Simulation summary

Formula & Space group & Case & Functional & Mean relative phonon linewidth at 300 K (BTE, r2SCAN) [%] \\
\hline
CsRb$_{2}$Ag$_{2}$GaSeS$_{3}$ & P2$_{1}$/c, #14 & temperature: 300 & Boltzmann equation in r²SCAN & 8.95 \\